Calculated properties

1. chromium heminitride (space group P-31m, #162): DFT-r2SCAN (remark: In frozen waves, with the same functional and other k-points, the mode nearest to the one at 238 cm⁻¹ lies at 228, so that frequency is doubtful) per cent change in a-axis length for a unit-cell volume change of 1 per cent 0.36, percent change in lattice parameter c per 1% change in volume 0.28
2. CNP2V4 (space group P-3m1, #164): DFT-r2SCAN rigidity modulus 139 GPa, elastic modulus 349 GPa, Poisson's ratio σ 0.25, mass per unit volume 5.52 g/cm^3, bulk modulus 236 GPa, elastic anisotropy index Aᵁ 0.54
3. V5W3(010) slab (space group Cmmm, #65), V2W2 termination above V3W and, on the other side, V3W termination above V2W2: DFT-r2SCAN mean specific surface energy 3.00 J m-2, half the trace of the mean surface stress tensor (tensile positive) 3.1 N/m
4. beta-selenious anhydride: r2SCAN+rVV10 theoretical band gap 4.2 eV